* Ca3V2O8 (space group C2, monoclinic), constrained to the Sr3V2O8 lattice: PBEsol mean distance to the nearest neighbour 1.881 Å, mean distance from the Ca site to its first shell of neighbours 2.701 Å
* ordered Cd0.5Zn0.5O (space group Pmmn, orthorhombic), constrained to the MgZnO2 lattice: PBEsol mean distance to the nearest neighbour 2.039 Å, mean distance from the Cd site to its 6 nearest neighbours 2.199 Å
* LaSc3Co4Ge2Si2 (space group I4mm, tetragonal), -3% (001) biaxial strain, out-of-plane dimension fixed: r2SCAN mean distance to the nearest neighbour 2.440 Å, shortest distance from Si to its first shell of neighbours 2.254 Å, longest distance from Si to its first shell of neighbours 2.284 Å
* Na2InPb (space group F-43m), on the lattice of Na2CdPb: PBEsol mean distance to the nearest neighbour 3.183 Å, mean distance from the In site to its 8 nearest neighbours 3.183 Å
* BaAuO2 (space group C2/m, monoclinic): r2SCAN mean distance to the nearest neighbour 2.196 Å, lattice constant a 7.343 Å, lattice constant b 10.18 Å, lattice constant c 3.866 Å, β of the conventional cell 90.20 °, mean distance from the Ba site to its 6 nearest neighbours 2.728 Å
* MgZn2S2Se (space group I-4m2, tetragonal), shear strain of +2.25% between the [110] and [001] directions: r2SCAN mean distance to the nearest neighbour 2.383 Å, shortest distance from Zn to its first shell of neighbours 2.358 Å, longest distance from Zn to its first shell of neighbours 2.444 Å
* AuTaO3 (space group R-3c, rhombohedral), constrained to the AgTaO3 lattice: HSE06 mean distance to the nearest neighbour 2.081 Å, mean distance from the Au site to its 3 nearest neighbours 2.423 Å
* RbSrSb (space group P4/nmm, tetragonal), constrained to the RbSrAs lattice: HSE06 mean distance to the nearest neighbour 3.281 Å, mean distance from the Sb site to its 5 nearest neighbours 3.257 Å